PBEsol run on tetragonal Nb5Ga3 [I4/mcm], (101) slab, 6.8 Å thick film finished: surface energy = 2.36 J/m²
r2SCAN run on tetragonal Sc2TiPt9 [P4/mmm] finished: calculated band gap with spin-orbit coupling = 0.00 eV
r2SCAN run on monoclinic Li3MnTi2S6 [C2/m] finished: distance to the next valence band of its spin = 0.34 eV
HSE06 + SOC run on SrCaZnAs2 [Cmc21] finished: undoped Seebeck coefficient (600 K) = -269 μV/K, undoped Seebeck coefficient (900 K) = -215 μV/K
HSE06+BSE run on monoclinic C4H10 [P21/c] finished: binding energy of the lowest direct exciton = 1.884 eV, energy of the lowest bright exciton = 7.258 eV, refractive index at 589 nm with excitons = 1.602
HSE06 run on monoclinic CsCrP2S7 [C2] finished: largest spin moment on one atom = 2.943 μB
r²SCAN with HSE06 band edges run on Dy3CuGeSe7 [P63] finished: p type limit above valence band = 0.31 eV, n type limit below conduction band = 0.65 eV
r2SCAN run on tetragonal Sr4CaFe2O6S2 [P-4m2] finished: gap slope with pressure = -17.1 meV/GPa, calculated gap slope with log volume = 1.46 eV, calculated least direct gap slope with log volume = 1.27 eV, log moment slope with log volume = 0.17, hydrostatic bulk modulus = 85.7 GPa
r2SCAN run on orthorhombic GdCoC2 [Amm2] finished: shear modulus = 98.1 GPa, Young's modulus = 248 GPa, Poisson ratio = 0.26, density = 8.15 g/cm³, hydrostatic bulk modulus = 166 GPa, universal anisotropy index = 0.44
r²SCAN + SOC run on orthorhombic La2MgO4 [Cmce], electrons finished: Seebeck coefficient at 900 K (doping 1e+18 per cm³) = -641 μV/K, Seebeck coefficient at 900 K (doping 1e+19 per cm³) = -443 μV/K, Seebeck coefficient at 900 K (doping 1e+20 per cm³) = -248 μV/K, Seebeck coefficient at 900 K (doping 1e+21 per cm³) = -81 μV/K
r²SCAN+U+rVV10 run on monoclinic KSrTiBr6 [Cc] finished: nearest neighbours (Ti–Br) = 2.58 Å, nearest neighbours (Sr–Br) = 3.08 Å, nearest neighbours (K–Br) = 3.16 Å
r2SCAN run on tetragonal Co5Al [P4/mmm] finished: calculated band gap = 0.00 eV